Calculated properties

At the r2SCAN level, the In 3d core level of InS [I4/mmm, tetragonal] (reference: indium, in space group 139) shows a binding energy from the valence band top of 444.31 eV, a binding energy shift of 0.41 eV, an initial state part of the shift of -0.24 eV and a screening part of the shift of 0.64 eV.
At the HSE06 level, the (100) surface of Bi10O12(SeO4)3 [C2] (ending in BiO over O, from the bulk band edges) shows a surface ionization energy of 6.90 eV.
At the HSE06 level, the Si_{N}-Si_{N} associate in β-Si3N4 [P63/m, hexagonal] (remark: shallow levels aren't counted) shows a highest stable charge of 2 e.
According to r²SCAN+rVV10, Ca5SnSe6 [C2/m] has a distance to the next valence band of 0.78 eV.
According to r2SCAN, CuAuZn3 [Cmcm, orthorhombic] has an interband ε2 (3 eV) of 9.3 and an interband ε2 (5 eV) of 4.4.
According to r2SCAN, La4Si3 [I-43d, cubic] has a net magnetic moment of 0.00 μB/atom.
According to r2SCAN, TiMo2CoP4 [P-3m1, trigonal] has an electrons per atom (filled shells, Ti 3d) of 3.1, a band centre from the Fermi level (filled shells, Ti 3d) of -2.26 eV, an electrons per atom (filled shells, Mo 4d) of 5.4, a band centre from the Fermi level (filled shells, Mo 4d) of -3.35 eV, an electrons per atom (filled shells, Co 3d) of 8.0 and a band centre from the Fermi level (filled shells, Co 3d) of -2.38 eV.
At the r2SCAN level, SrNiAuSn2 [P4/nmm, tetragonal] shows a states at Fermi level with spin-orbit coupling of 0.42 per eV per atom.
At the PET-MAD-S 1.6 (machine-learned potential) level, Zr3TiSb2As2 [P-3m1] (P3m1 order with 5% unlike pairs) (remark: doubtful: a label or description may not fit the structure that was computed) shows an energy relative to the P3m1 order with 20% unlike pairs of 3.020 meV/atom.
According to optB88-vdW, Ni4PtAl5 [P4/mmm, tetragonal] has a density of states within about 0.2 eV of the Fermi level of 0.389 states/eV per atom.
According to r²SCAN with HSE06 band edges, the Ga_{Cu} defect in Cu2GaAlO4 [P-3m1, trigonal] (remark: further charges may be stable) has an emission width at 300 K (electron capture at charge +1) of 0.41 eV.
According to PBEsol, Zr2PdIrCu2In2 [P-4m2, tetragonal] has a lowest optical phonon at the zone centre (negative if imaginary) of 31.54 cm⁻¹, a resistivity from phonons at 300 K (in the basal plane) of 70.17 μΩ cm, a resistivity from phonons at 300 K (along c) of 67.44 μΩ cm, an electron-phonon coupling constant λ of 0.691 and an electrons' mean free path at 300 K of 2.508 nm.
According to r²SCAN+rVV10, Rb3InSb2 [Ibam, orthorhombic] has a mean Bader basin volume (Rb) of 33.8 Å³, a mean Bader basin volume (In) of 25.9 Å³ and a mean Bader basin volume (Sb) of 60.5 Å³.
At the r2SCAN level, AgInTe2 [I-42m, tetragonal] (biaxial ε∥ = +1%, (110) plane) shows an energy relative to the unstrained cell of 1.008 meV/atom and a mean in-plane stress, positive in tension of 0.449 GPa.
According to r²SCAN+rVV10, Cs2VSe2S [C2/m, monoclinic] has a mean electron effective mass of 3.70 m_e.
At the HSE06 level, Ga2In3N5 [C2/m, monoclinic] shows a density of 8.128 g/cm³, a mean distance to the nearest neighbour of 2.138 Å, a lattice constant a of 9.927 Å, a lattice constant b of 4.523 Å, a lattice constant c of 7.035 Å and a β of the conventional cell of 134.2 °.
At the r²SCAN+rVV10 level, Cs2TaCl6 [Fm-3m, cubic] shows a gap slope with pressure of -49.9 meV/GPa, a theoretical gap slope with log volume of 0.79 eV, a theoretical least direct gap slope with log volume of 0.21 eV, a log moment slope with log volume of 0.03 and a hydrostatic bulk modulus of 15.9 GPa.
According to rev-vdW-DF2, AuCuBr6 [R-3, rhombohedral] has a lowest optical phonon at the zone centre (negative if imaginary) of 41.86 cm⁻¹.
At the HSE06 level, Eu3MgPt4 [P4/mmm] shows a net magnetic moment of 2.63 μB/atom.
According to r²SCAN+rVV10, P6/mmm TaB2(10-12) on Fm-3m ScN(100) (remark: this method failed a lab check: work of separation) has a work of separation of 2.99 J/m².
According to r2SCAN, YMg8Zn4 [I4/mmm, tetragonal] has a width of hyperbolic range of 0.00 eV and a mean interband ε2 from 800 to 2500 nm of 61.
At the r2SCAN level, NbNi5Zn2 [I4/mmm, tetragonal] shows a theoretical band gap of 0.00 eV.
At the HSE06 level, C on Al's site in amorphous Al2O3 (mean over sites) (remark: this method missed its lab check; a learned potential made the glass; only 3 of 6 sites gave a value) shows a vertical level above valence band (charge -1 to 0) of 0.43 eV and a vertical level below conduction band (charge -1 to 0) of 4.99 eV.
According to r2SCAN, Ca8Pd2Sn [C2/m, monoclinic] has a colour CIELAB (L*) of 78, a colour CIELAB (a*) of 1, a colour CIELAB (b*) of 9 and a colour CIELAB (C*) of 9.